1. IrRh₂W in Cmcm: r2SCAN meta-GGA W 5d PDOS at E_F (states/eV/W atom) 0.45, Rh 4d PDOS at E_F (states/eV/Rh atom) 0.73, Ir 5d PDOS at E_F (states/eV/Ir atom) 0.67
2. In₃Pd₂Mg in Cmcm: r2SCAN meta-GGA Pd 4d PDOS at E_F (states/eV/Pd atom) 0.13, In 5s PDOS at E_F (states/eV/In atom) 0.048, In 5p PDOS at E_F (states/eV/In atom) 0.24
3. Co3Ni3Rh2 in Pmmn: r2SCAN meta-GGA Co 3d PDOS at E_F (states/eV/Co atom) 0.63, Ni 3d PDOS at E_F (states/eV/Ni atom) 0.72, Rh 4d PDOS at E_F (states/eV/Rh atom) 0.38
4. GaRhZr in P6̄2m: r2SCAN meta-GGA Zr 4d PDOS at E_F (states/eV/Zr atom) 0.69, Rh 4d PDOS at E_F (states/eV/Rh atom) 0.45, Ga 4s PDOS at E_F (states/eV/Ga atom) 0.020, Ga 4p PDOS at E_F (states/eV/Ga atom) 0.49
5. Hf4GeC2Bi in P-6m2: r2SCAN meta-GGA Hf 5d PDOS at E_F (states/eV/Hf atom) 0.50, Ge 4s PDOS at E_F (states/eV/Ge atom) 0.027, Ge 4p PDOS at E_F (states/eV/Ge atom) 0.39, C 2p PDOS at E_F (states/eV/C atom) 0.069, Bi 6s PDOS at E_F (states/eV/Bi atom) 0.045, Bi 6p PDOS at E_F (states/eV/Bi atom) 0.40
6. Rh₂ReTi₃ in P4/mmm: r2SCAN meta-GGA Ti 3d PDOS at E_F (states/eV/Ti atom) 0.62, Re 5d PDOS at E_F (states/eV/Re atom) 0.12, Rh 4d PDOS at E_F (states/eV/Rh atom) 0.53
7. Ti₂CSb in R3̄m: r2SCAN meta-GGA Ti 3d PDOS at E_F (states/eV/Ti atom) 1.19, C 2p PDOS at E_F (states/eV/C atom) 0.056, Sb 5s PDOS at E_F (states/eV/Sb atom) 0.029, Sb 5p PDOS at E_F (states/eV/Sb atom) 0.40
8. Nb3AuZn in P213: r2SCAN meta-GGA Nb 4d PDOS at E_F (states/eV/Nb atom) 0.96, Au 5d PDOS at E_F (states/eV/Au atom) 0.14, Zn 3d PDOS at E_F (states/eV/Zn atom) 0.020
9. AlPd₈Ta₂ in Immm: r2SCAN meta-GGA Ta 5d PDOS at E_F (states/eV/Ta atom) 0.67, Pd 4d PDOS at E_F (states/eV/Pd atom) 0.16, Al 3p PDOS at E_F (states/eV/Al atom) 0.19
10. InZn₂Ca₃ in Cmmm: r2SCAN meta-GGA Ca 3d PDOS at E_F (states/eV/Ca atom) 0.53, Zn 3d PDOS at E_F (states/eV/Zn atom) 0.005, In 5s PDOS at E_F (states/eV/In atom) 0.040, In 5p PDOS at E_F (states/eV/In atom) 0.47
11. Zr3Ni2RhGa3 in P-62m: r2SCAN meta-GGA Zr 4d PDOS at E_F (states/eV/Zr atom) 0.58, Ni 3d PDOS at E_F (states/eV/Ni atom) 0.34, Rh 4d PDOS at E_F (states/eV/Rh atom) 0.43, Ga 4s PDOS at E_F (states/eV/Ga atom) 0.014, Ga 4p PDOS at E_F (states/eV/Ga atom) 0.34
12. AlInZn₂ in R3̄m: r2SCAN meta-GGA Zn 3d PDOS at E_F (states/eV/Zn atom) 0.009, In 5s PDOS at E_F (states/eV/In atom) 0.10, In 5p PDOS at E_F (states/eV/In atom) 0.26, Al 3p PDOS at E_F (states/eV/Al atom) 0.28